Q: What does r2SCAN give for Y3Zn4Al2 (C2/m)?
A: The imaginary part of the dielectric constant due to interband transitions at 3 eV is 10 and the imaginary part of the dielectric constant due to interband transitions at 5 eV is 8.4.

Task: estimate the r2SCAN result for PbCu2O3 (Cmme).
Answer: magnetization M 0.00 μB/atom

Q: What does r2SCAN+DMFT at 600 K give for hexagonal PdMnGe (P-62m) (double counting: following, bands: r2scan, kelvin: 600)?
A: The magnetic-ion PDOS normalized to the total DOS at the poorer DMFT gap edge (0 when the gap is absent or determined by a wide band) is 0.00 %.

Task: estimate the r2SCAN+rVV10 result for U3Sb2Te (P-3m1).
Answer: highest magnetic moment on any atom 2.69 μ_B, μ_0M_s 0.00 T, abs((N_↑ − N_↓)/(N_↑ + N_↓)) at EF 0.00 % and E(lowest non-FM order) − E(FM) -18 meV per magnetic atom

Q: What does HSE06 give for a vacancy–O defect pair (V_Si–O_N) in sinoite (Si2N2O) (remark: O_N–v_Si can rearrange into a lower defect)?
A: The defect magnetic moment μ in the q = +1 state is 0 μ_B, the defect magnetic moment μ in the q = 0 state is 1 μ_B, the defect magnetic moment μ in the q = -1 state is 0 μ_B and the defect magnetic moment μ in the q = -2 state is 1 μ_B.

Q: What does r2SCAN+rVV10 give for orthorhombic InSr2TeSe5 (Cmc21)?
A: The ωp is 1.95 eV, the √⟨v_F²⟩ is 8.54 ×10⁵ m/s, the figure of merit ρ0λ is 111 ×10⁻¹⁶ Ω m², the smallest principal plasma frequency is 0.08 eV, the highest plasma frequency ωp in any direction is 3.36 eV and the ρλ product along the best axis is 37.2 ×10⁻¹⁶ Ω m².

Task: estimate the r2SCAN result for the (114) surface of Cu3SiO4 (I-42m) (ending in half a plane of Cu over 2 O).
Answer: WF 5.79 eV

Q: What does HSE06+D3(BJ) give for monoclinic ordered Hf0.5Zr0.5Se1.75Te0.25 (Cm)?
A: The calculated min. direct gap is 0.215 eV.